Computed values

Formula & Space group & Functional & Remark & Magnetic moment [μB per formula unit] \\
\hline
Fe2CoNi & Pmmm & PBE & - & 7.12 \\
orthorhombic Al$_{5}$HfSiZr & Pmm2 & r2SCAN & - & 0.00 \\
monoclinic FeO$_{4}$Os & P2$_{1}$/c & r2SCAN+U & - & 0.00 \\
trigonal C$_{3}$Sb$_{2}$Ta$_{4}$ & P$\bar{3}$m1 & r2SCAN & - & 0.00 \\
orthorhombic Au$_{3}$Y & Pmmn & r2SCAN & - & 0.00 \\
monoclinic As$_{4}$Fe$_{3}$O$_{16}$Zn$_{3}$ & P2$_{1}$/c & r2SCAN+U & - & 0.00 \\
rhombohedral GeInTe & R$\bar{3}$m & vdW-DF3-opt2 & - & 0.00 \\
LaFe2SbAs & Cmcm & HISS & doubtful: the cell isn't fully relaxed; another spin order may be lower & 6.67 \\
monoclinic CLa$_{8}$Rh$_{2}$ & C2/m & r2SCAN & - & 0.59 \\
monoclinic FeO$_{4}$Zr & C2/c & r2SCAN+U & - & 0.00 \\
tetragonal Cl$_{5}$CuFr$_{2}$ & P4/mmm & MVS & another spin order may be lower & 1.17 \\
tetragonal Ba$_{2}$Br$_{2}$FH$_{4}$Na$_{2}$Rb & I4/mmm & r2SCAN & - & 0.00 \\
orthorhombic Co$_{5}$Y & Imma & r2SCAN & - & 7.87 \\
orthorhombic MoSc$_{2}$ & Cmcm & r2SCAN & - & 0.00 \\
tetragonal Ag$_{2}$GeHgSe$_{4}$ & I$\bar{4}$2m & r2SCAN+rVV10 & - & 0.00 \\
LiReO4 & P1 & r2SCAN & - & 0.00 \\